CaRh$_{3}$ (space group C2/m, monoclinic) | r²SCAN | PDOS(E$_{F}$) of calcium 3d orbitals per eV per atom of Ca 0.15 | PDOS(E$_{F}$) of rhodium 4d orbitals per eV per atom of Rh 1.29
C20H16Cd2N10O16 (space group P-1) | r²SCAN+rVV10 | K$_{0}$ 25 GPa
La$_{3}$YIn$_{2}$ (space group Pmc2$_{1}$, orthorhombic) | r²SCAN | abs. cross section per particle volume (small sphere in water, 400–700 nm) 18 μm²/μm³ | abs. cross section per particle volume (small sphere in water, 700–1350 nm) 4.5 μm²/μm³
GdScO$_{2}$ (space group R$\bar{3}$m, rhombohedral), at 4 gigapascals | r²SCAN | lowest zone-center optical phonon frequency (negative if imaginary) 108.8 cm⁻¹
Ba2GdAg5Se6 (space group C2/m) | r²SCAN+rVV10 | maximum spin moment within an atomic sphere 6.98 Bohr magnetons
TiCuZn$_{2}$ (space group F$\bar{4}$3m, cubic) | r²SCAN | Drude plasma energy ħΩ_p 4.71 eV | root-mean-square Fermi velocity 5.16 ×10⁵ m/s | bulk resistivity × electron mean free path 11.6 ×10⁻¹⁶ Ω m²
bismuth telluroiodide (space group P2$_{1}$/m, monoclinic), Mn$_{Bi}$ defect | r²SCAN+rVV10 with HSE06 band edges | zero-phonon transition energy for electron capture by the q = 0 defect 1.17 eV
iron platinum (space group Pmma, orthorhombic) | PBEsol+DMFT | theoretical VBM–CBM gap 0.00 eV [expt.: FePt (P4/mmm): band gap 0 eV (metallic, no gap)]
2H-niobium diselenide | r²SCAN+rVV10 | mean linear thermal expansivity at 1000 K 7.0 10⁻⁶/K | mean linear thermal expansivity at 1300 K 6.3 10⁻⁶/K
Ba$_{4}$OF$_{6}$ (space group P4$_{2}$/nmc, tetragonal) | r²SCAN | formation enthalpy -3.90 eV atom⁻¹
normal spinel magnesium orthostannate | r²SCAN+U | elastic shear modulus 73 GPa | modulus of elasticity in tension 190 GPa
La$_{3}$Cu$_{3}$Ga$_{2}$ (space group Cmcm, orthorhombic) | r²SCAN | ħω_p (intraband, unscreened) 2.54 eV | minimum Drude plasma frequency over polarization directions 2.29 eV | lowest plasmon frequency 12.50 eV | plasmonic quality factor −ε$_{1}$/ε$_{2}$ at 633 nm 0.27 | solar absorptance of an opaque sample 39 % | T$_{vis}$ of a 10 nm film 27 %
BaZr$_{4}$Te$_{8}$ (space group R$\bar{3}$m, rhombohedral) | r²SCAN+rVV10 | mean atoms-in-molecules (AIM) basin volume for Ba 30.1 Å³ | mean atoms-in-molecules (AIM) basin volume for Zr 15.4 Å³ | mean atoms-in-molecules (AIM) basin volume for Te 44.8 Å³
RbMnPS$_{4}$ (space group I4/mcm, tetragonal) | r²SCAN+rVV10 | total magnetic moment per atom 0.00 μB per atom
Cd$_{2}$ZnS$_{3}$ (space group Imm2, orthorhombic), S$_{i}$ defect | HSE06 | (2+/1+) level relative to the valence band maximum 0.35 eV | (2+/1+) level's depth below the conduction band minimum 2.02 eV | (1+/0) level relative to the valence band maximum 0.46 eV | (1+/0) level's depth below the conduction band minimum 1.91 eV
F-43m ZnTe(100) on P63mc AlN(10-10) | r²SCAN+rVV10 with HSE06 band edges | valence band offset E$_{v}$(ZnTe) − E$_{v}$(AlN) 2.12 eV | conduction band offset E$_{c}$(ZnTe) − E$_{c}$(AlN) -1.49 eV
Sc$_{4}$ZnAl$_{3}$ (space group Im$\bar{3}$m, cubic), spin-orbit: if heavy | anisotropic Eliashberg theory in r²SCAN | r2SCAN superconducting critical temperature from the anisotropic Eliashberg equations with any spin–orbit coupling (SOC) correction applied 0.0 K
YRh$_{12}$B$_{6}$ (space group R$\bar{3}$m, rhombohedral) | r²SCAN | average net Bader charge per Y atom 1.92 e | average net Bader charge per Rh atom -0.17 e | average net Bader charge per B atom 0.03 e
tetragonal AgLaOS(001)/rock-salt MgO(100), fit 2 | r²SCAN+rVV10 | work of interfacial separation 0.804 J/m² | minimum atom–atom distance between film and substrate 2.38 angstrom | interface dipole (ID) 0.836 eV
Zn$_{2}$PtO$_{4}$ (space group P4$_{3}$22, tetragonal) | r²SCAN | Zn root mean square displacement (1D RMSD) at 0 K 0.041 angstrom | Pt root mean square displacement (1D RMSD) at 0 K 0.025 angstrom | O root mean square displacement (1D RMSD) at 0 K 0.051 angstrom
CaAu$_{4}$Si (space group Cmcm, orthorhombic) | r²SCAN | real part of the relative permittivity at 633 nm -12 | imaginary dielectric function ε$_{2}$(633 nm) 15
La$_{3}$TiO$_{4}$Cl$_{5}$ (space group Pnma, orthorhombic) | DD-r²SCANH+SOC | theoretical VBM–CBM gap 5.94 eV
I-42d AgAlTe2(110) on F-43m InAs(110) | r²SCAN+rVV10 | work of separation (WoS) 1.04 J/m² | d$_{min}$ across the interface 2.45 angstrom | interfacial dipole step Δ$_{dip}$ 0.12 eV
AuO (space group C2/c, monoclinic), absolute temperature 300 K | r²SCAN | median phonon mean free path for heat conduction 45 nm | median group velocity of heat-carrying phonons 1.8 km/s | median phonon lifetime (heat-carrying modes) 26 ps
orthorhombic HfSi(001)/monoclinic HfO$_{2}$(10$\bar{1}$), fit 2 | r²SCAN+rVV10 (remark: this method failed a lab check: work of separation) | work of interfacial separation 1.58 J/m²
In$_{2}$SnO$_{4}$ (space group I4/mmm, tetragonal) | r²SCAN+rVV10 | total magnetic moment per atom 0.00 μB per atom
Na$_{6}$LiSc$_{14}$As$_{7}$S$_{14}$ (space group P$\bar{3}$, trigonal) | r²SCAN+rVV10 | formation enthalpy -1.88 eV atom⁻¹
monoclinic ZrO2 (space group P21/c), Si on Zr's site next to Y on Zr's site | HSE06 (remark: the host may rearrange around Si_Zr–Y_Zr(+1)) | (1+/0) level relative to the valence band maximum 0.55 eV | (1+/0) level's depth below the conduction band minimum 4.66 eV
ZnSe/Zn0.4375Mg0.5625S0.6875Te0.3125 on Zn0.4375Mg0.5625S0.6875Te0.3125(110) | HSE06 + spin-orbit coupling | conduction band offset E$_{c}$(Zn$_{0.4375}$Mg$_{0.5625}$S$_{0.6875}$Te$_{0.3125}$) − E$_{c}$(ZnSe) 0.434 eV | valence band offset E$_{v}$(ZnSe) − E$_{v}$(Zn$_{0.4375}$Mg$_{0.5625}$S$_{0.6875}$Te$_{0.3125}$) -0.0392 eV | theoretical band gap of ZnSe 2.09 eV | theoretical band gap of Zn$_{0.4375}$Mg$_{0.5625}$S$_{0.6875}$Te$_{0.3125}$ 2.48 eV
NbVCu$_{2}$Ge$_{4}$ (space group P4mm, tetragonal) | r²SCAN + spin-orbit coupling | local orbital moment on V for spin quantisation along the c axis -0.003 Bohr magnetons | orbital moment of V for a-axis magnetisation -0.002 Bohr magnetons
Ta$_{4}$MnFe$_{3}$ (space group P4/mmm, tetragonal) | r²SCAN | spin contribution to the total magnetic moment with SOC 2.99 μB per formula unit
CuMnS2Tl (space group No. 119) | r²SCAN | Cu–S nearest-neighbor distance 2.39 angstrom | Mn–S nearest-neighbor distance 2.39 angstrom | Tl–S nearest-neighbor distance 3.41 angstrom